Simulation summary

| formula | space group | system | method | result |
|---|---|---|---|---|
| Zn4Se3S | R3m, No. 160 | sulfur 2p3/2 core state | hybrid DFT (HSE06) | binding energy from the valence band top 160.77 eV |
| HfS3 | P2_1/m, No. 11 | sulfur 2p core state, reference: 2H-TaS2, in space group 194 | DFT (r2SCAN) | binding energy from the valence band top 161.32 eV; binding energy shift 0.51 eV; initial state part of the shift -0.15 eV; screening part of the shift 0.66 eV |
| grossite CaAl4O7 | - | calcium 2p core state, reference: calcium, in space group 225 | DFT (r2SCAN) | binding energy from the valence band top 344.68 eV; binding energy shift -1.52 eV; initial state part of the shift -4.71 eV; screening part of the shift 3.19 eV |
| Mg2SnSiP4 | I-4, No. 82 | phosphorus 2p core state, reference: CoP, in space group 62 | DFT (r2SCAN) | binding energy from the valence band top 127.28 eV; binding energy shift -2.22 eV; initial state part of the shift -2.82 eV; screening part of the shift 0.59 eV |